Compound & Symmetry & Case & Method & Remark & Result \\
\hline
MnCoAl4O8 & F-43m & - & r2SCAN meta-GGA & not the ground state; doubtful & harmonic mean of the directional hole effective masses 1.834 mₑ \\
CaIn2O4 & P21/m & - & DFT (PBEsol) & - & harmonic mean of the directional hole effective masses 1.815 mₑ; G_VRH 38.73 GPa; E_VRH 103.0 GPa; maximum zone-centre phonon frequency ω_max of the modelled cell 571.4 cm-1; Poisson's ratio (Voigt–Reuss–Hill average) 0.330; isotropic aggregate VP 5.211 km/s \\
tetragonal Pb₂ZrO₂Se₂ & I4/mmm, No. 139 & uniaxial strain ε = +1% along [110] & DFT (PBEsol) & - & harmonic mean of the directional hole effective masses 0.263 mₑ; E(ε) − E(0) 1.285 meV atom⁻¹; applied uniaxial stress (σ > 0 for tension) 2.050 GPa \\
pyrochlore Sc₂Si₂O₇ & - & - & r2SCAN meta-GGA & - & harmonic mean of the directional hole effective masses 1.408 mₑ \\
BeIn2SiN4 & I-42m & - & r2SCAN meta-GGA & - & harmonic mean of the directional hole effective masses 0.442 mₑ; G_VRH 88.69 GPa; E_VRH 227.4 GPa; second-order elastic constant C11 247.1 GPa; second-order elastic constant C12 124.9 GPa \\
C4H6N2O4 & P-1 & at 1 GPa & rVV10 & doubtful & harmonic mean of the directional hole effective masses 3.161 mₑ \\
BeZn3S4 & P3m1 & - & r2SCAN meta-GGA & - & harmonic mean of the directional hole effective masses 0.533 mₑ \\
trigonal ordered Mg₀.₆₂₅Hg₀.₃₇₅S & P3m1, No. 156 & - & AM05 & - & harmonic mean of the directional hole effective masses 0.384 mₑ \\
SrCaPt2O6 & C2/m & - & DFT (PBEsol) & - & harmonic mean of the directional hole effective masses 1.999 mₑ; G_VRH 72.56 GPa; E_VRH 189.2 GPa; Poisson's ratio (Voigt–Reuss–Hill average) 0.304; isotropic aggregate VP 5.456 km/s \\
C16H24Br4CuN2 & C2 & - & rVV10 & doubtful & harmonic mean of the directional hole effective masses 4.948 mₑ \\
FeNb2S6 & Cm & +1.6% uniaxial strain along [010], other dimensions held & r2SCAN+rVV10 & doubtful & harmonic mean of the directional hole effective masses 2.261 mₑ \\
trigonal HfPd₂O₆ & P3̄1m, No. 162 & - & r2SCAN meta-GGA & doubtful & harmonic mean of the directional hole effective masses 1.447 mₑ \\